First-principles data

compound; symmetry; theory; remark; net magnetic moment [μB/formula unit]
tetragonal lithium zinc gallium oxide LiZn₂GaO₄; I4̄2m, no. 121; r2SCAN; -; 0.00
cubic intermetallic LuSn₃; Pm3̄m, no. 221; r2SCAN; -; 0.00
triclinic chromium titanium oxide CrTi₂O₇; P1̄, no. 2; r2SCAN+rVV10; -; 0.00
monoclinic copper molybdenum sulfide CuMoS₂; P2₁/m, no. 11; r2SCAN+rVV10; -; 0.00
CaPtO3; R-3; vdW-DF3-opt2; -; 0.00
cubic intermetallic Sr₆Mg₂₃Cd; Fm3̄m, no. 225; r2SCAN; -; 0.00
monoclinic Ti₂Cl₃I₃; Pm, no. 6; HSEsol; -; 0.00
tetragonal potassium manganese selenide KMnSe₂; I4̄m2, no. 119; HSE06; -; 4.0
pseudobrookite-type Al₂TiO₅; -; HSE06; -; 0.00
hexagonal vanadium molybdenum nitride VMoN₂; P6₃/mmc, no. 194; r2SCAN; -; 0.00
cubic barium ruthenium zinc oxide Ba₂RuZnO₆; Fm3̄m, no. 225; HSE06; not the ground state; 2.0
Ta5W; C2/m; PBEsol; -; 0.00
cubic perovskite AgNiF₃; -; HSE06+D3; -; 0.00
C15 ZrZn₂; -; r2SCAN+rVV10; -; 1.10
monoclinic V₂Cr₄Ge₃C₃; C2/c, no. 15; r2SCAN; -; 0.00
trigonal thallium manganese chromium iodide TlMnCrI₆; P312, no. 149; r2SCAN+U+rVV10; -; 8.00